Simulation summary

| Compound | Symmetry | Method | Result |
|---|---|---|---|
| Zr7AuSr16O32 | #2 | r²SCAN0 | volume of the conventional unit cell (56 atoms) 847.8 Å³ |
| sillimanite (Al2SiO5) | - | rigid-ion Morse (force field) | unit cell volume (Z = 4) 321.0 Å³ |
| AgCrP2S6 (silver chromium thiophosphate) | #13 | r²SCAN+rVV10 | unit-cell volume (20 atoms) 405.4 Å³; volume per atom 20.27 Å³ |
| Co3NiRu3 | #160 | PBEsol | unit cell volume (hexagonal axes) 247.7 Å³; number of atoms in the cell 21 |
| Mo3Nb2Ta | #65 | LDA | unit cell volume (Z = 2) 192.8 Å³; volume per atom 16.07 Å³ |
| SrNaTeF | #129 | r²SCAN | cell volume V 198.2 Å³; number of formula units Z 2 |
| Ag2Zn2O5 | #115 | r²SCAN | unit cell volume 972.0 Å³; number of atoms in the cell 72 |
| TlAsGe2N4 | #82 | PET-MAD-S 1.6 (machine-learned potential) | volume of the unit cell 221.7 Å³; number of atoms in the cell 16 |
| Cd2Mg2Cs4As3P | #42 | PBEsol | cell volume 1430 Å³; number of formula units Z 4 |
| Ba4InBi4 | P42/nmc | r²SCAN+rVV10 | unit cell volume 767.9 Å³; number of formula units Z 2; volume per atom 42.66 Å³ |
| BaSr12Ca6 | R-3 | r²SCAN | cell volume (hexagonal axes) 3004 Å³; number of atoms in the cell 57; volume per atom 52.70 Å³ |
| Pd2HfTe3Se3 | #156 | MACE-MPA-0 (machine-learned potential) | unit cell volume (9 atoms) 233.4 Å³ |
| IrCoPt6Si8 | #8 | PET-OMat-S (machine-learned potential) | conventional cell volume 472.2 Å³; number of atoms in the cell 32 |
| FeWGe | #216 | r²SCAN | unit cell volume (12 atoms) 174.6 Å³ |
| antifluorite copper(I) selenide | - | PW91 | cell volume (Z = 4) 203.6 Å³ |
| gillespite (FeBaSi4O10) | - | optB88-vdW | unit cell volume 928.0 Å³; number of atoms in the cell 64; volume per atom 14.50 Å³ |